Simulation summary

AlB2-type vanadium diboride by r2SCAN0 → volume of the unit cell 22.65 Å³, number of atoms in the cell 3
CsMgBi in P4/nmm by PET-MAD-S 1.6 (machine-learned potential) → conventional cell volume 230.4 Å³, number of formula units Z 2
Sn in P63/mmc by PET-OMat-S (machine-learned potential) → conventional cell volume (8 atoms) 294.5 Å³, volume per atom 36.81 Å³
La₂Ag₅Al in R3̄m by PBE → cell volume (hexagonal axes, Z = 3) 548.7 Å³